LiMgZnMn3O8 [R3m]
functional: SevenNet-l3i5 (machine-learned potential)
unit cell volume (hexagonal axes): 447.9 Å³
number of formula units Z: 3
volume per atom: 10.66 Å³

LaO [#225]
functional: r2SCAN
unit cell volume: 136.0 Å³
number of formula units Z: 4

NiAuF4 [#2]
functional: r²SCAN+U
unit cell volume (6 atoms): 78.84 Å³
volume per atom: 13.14 Å³

Na5LiSi2O7 [#1]
functional: r2SCAN
volume of the unit cell: 181.5 Å³
number of atoms in the cell: 15

SnGeSi2O8 [#47]
functional: MACE-MPA-0 (machine-learned potential)
unit-cell volume: 115.4 Å³
number of formula units Z: 1

Rb2PdCl3I [#38]
functional: HSE06
volume of the unit cell (14 atoms): 510.3 Å³

K4ZnAs2 [#20]
functional: PET-OMat-S (machine-learned potential)
conventional cell volume (Z = 4): 973.6 Å³
volume per atom: 34.77 Å³

Cu3(TeO3)Cl3 [#2]
functional: r²SCAN+U
volume of the unit cell: 349.6 Å³
number of atoms in the cell: 20
volume per atom: 17.48 Å³

hcp Pd [P63/mmc]
functional: PBEsol
cell volume V (2 atoms): 29.18 Å³

MnRu3Ga4 [#229]
functional: r2SCAN
unit cell volume: 218.1 Å³
number of formula units Z: 2

hcp Au [P63/mmc]
functional: r2SCAN
conventional cell volume: 35.21 Å³
number of atoms in the cell: 2

Fe4Ni2Pt [#10]
functional: r2SCAN
unit cell volume (14 atoms): 170.0 Å³

Tl2Au2HfSe4 [P42/nnm]
functional: r²SCAN+rVV10
unit cell volume (Z = 2): 487.6 Å³
volume per atom: 27.09 Å³

β-Cu2P2O7 [C2/m]
functional: CHGNet 0.3.0 (machine-learned potential)
remark: not the ground state
conventional cell volume (22 atoms): 253.2 Å³

Pt3Ag [Cmmm]
functional: EAM (force field)
unit cell volume: 120.4 Å³
number of formula units Z: 2
volume per atom: 15.05 Å³

LiIr2Si [#225]
functional: HSE06
volume of the unit cell: 189.9 Å³
number of atoms in the cell: 16
volume per atom: 11.87 Å³